- ScHfFe2 (P4/mmm): r2SCAN Fe spin moment magnitude (with SOC) 2.13 Bohr magnetons